First-principles data

- Ba2Cd3Al in R-3m: r²SCAN+rVV10 total spin moment 0.00 μB/formula unit
- Co1 Mn2 Ni1 in No. 123: LDA total spin moment 8.58 μB/formula unit